[r2SCAN+rVV10] As2Se3 (diarsenic triselenide) in P-1: valence band DOS mass = 1.3 mₑ, effective density of states in the valence band at 300 K = 3.7e+19 cm^-3, ΔE(VB1–VB2) = 0.27 eV
[r2SCAN with HSE06's shift] amorphous silicon aluminum oxynitride (Al/(Si+Al) = 0.18, N/(N+O) = 0.74) (remark: a learned potential made the glass): computed Tauc gap energy ET = 4.934 eV, n(633 nm) = 1.912
[r2SCAN with spin–orbit coupling] FeCo2B in Pnma: spin contribution to the magnetization = 1.70 T
[r2SCAN] CaGd2B10O19 in C2: effective density of states in the valence band at 300 K = 9.4e+20 cm^-3, energy offset ΔE to the next same-spin valence band = 0.01 eV, separation of the valence-band edges of the two spin channels = 0.06 eV
[HSE06 with spin–orbit coupling] CuAlZrS4 in Imma, holes: thermoelectric power (TEP) at 900 K with doping of 1e+18 per cubic centimetre = 493 uV/K, thermoelectric power (TEP) at 900 K with doping of 1e+19 per cubic centimetre = 503 uV/K, thermoelectric power (TEP) at 900 K with doping of 1e+20 per cubic centimetre = 310 uV/K, thermoelectric power (TEP) at 900 K with doping of 1e+21 per cubic centimetre = 131 uV/K
[r2SCAN] YAgSe2 in P-421m (remark: signs depend on the cell's orientation): d14 coefficient for second-harmonic generation = -3.45 pm/V
[BEEF-vdW] Ni4CuRhAl8 in Cmmm (remark: doubtful: it includes the strain energy of another functional's geometry): enthalpy of formation = -0.17 eV per atom
[r2SCAN] TaV2W2Si10 in I4/mmm: ρλ along the worst axis = 65.8 ×10⁻¹⁶ Ω m²
[r2SCAN] MgAu6Zn2 in P-3m1: CIELAB lightness L* = 90, redness (a*) = 3, b* = 10, CIELAB chroma C* = 11
[HSE12] Mg2SeTe in R3m, (11-20) surface, thickness t = 6.6 Å: surface ionization potential = 6.40 eV
[r2SCAN] Zr5Ga2Al in I4/mcm: average volume per atom = 20.7 A^3/atom
[r2SCAN] KLiFe2P2 in P4mm: Fe 3d contribution to N(EF) in states per eV per Fe atom = 0.14, P 3p contribution to N(EF) in states per eV per P atom = 0.055